Calculated properties

According to r²SCAN, BeB2S4 [Pc] has a density of 2.64 g/cm³, an energy above competing phases of 42 meV/atom and a cohesive energy of 4.66 eV/atom.

At the r²SCAN level, ordered Mg0.5Cd0.5O [I41/amd] shows a density of 6.17 g/cm³, an energy above competing phases of 88 meV/atom and a cohesive energy of 4.14 eV/atom.